DFT results

r2SCAN predicts that Mn2Ni3Ga (No. 164) has an E_f of -0.34 eV atom⁻¹.
r2SCAN+rVV10 shifted to the HSE06 gap gives Cs3Ge2Cl7 (I4/mmm) a long-wavelength index of refraction of 2.11, an ε∞ of 4.47, a refractive index n (λ = 589 nm) of 2.29, a long-wavelength refractive-index anisotropy of 0.192, a Δn at 589 nm of 0.292 and a direct optical absorption onset E_onset at 1 μm⁻¹ of 1.82 eV.
r2SCAN+rVV10 gives I4/mcm Hf2Si(101) on R-3m RbSmS2(10-11), fit 2 a shortest film–substrate distance of 2.44 Å and an interfacial dipole shift of 1.53 eV.
r2SCAN with hybrid band edges gives amorphous HfSiO4 deposited on 4H-SiC (remark: a learned potential made the glass) a valence band offset of 4H-SiC with respect to HfSiO4 of 2.862 eV.
r2SCAN gives SrCaLaBiO6 (No. 7) a stiffness matrix element C44 of 65.0 GPa, a stiffness matrix element C55 of 53.7 GPa, a stiffness matrix element C66 of 58.0 GPa, a stiffness matrix element C15 of 0.2 GPa, a stiffness matrix element C25 of 8.0 GPa and a stiffness matrix element C35 of -10.6 GPa.
r2SCAN gives CuP2 (No. 15) a 400–700 nm absorption cross section per volume of a sphere in water in the small-particle limit of 10 μm²/μm³ and a 700–1350 nm absorption cross section per volume of a sphere in water in the small-particle limit of 8.2 μm²/μm³.
r2SCAN gives SrCoZn (No. 74) a reflectance at 450 nm of 55 %, a reflectance at 550 nm of 56 %, a reflectance at 633 nm of 55 % and a reflectance at 650 nm of 55 %.
r2SCAN gives PdCu4 (No. 87) a unit-cell parameter a of 5.763 Å, a cell parameter along the c axis of 3.674 Å, a ρ of 9.814 g/cm^3, a ⟨dNN⟩ of 2.529 Å, a shortest Pd–neighbor distance in the first coordination shell of 2.590 Å and a longest Pd bond length in the first coordination shell of 2.598 Å.